CuCd2F8 in C2/m / r²SCAN / theoretical VBM–CBM gap: 0.30 eV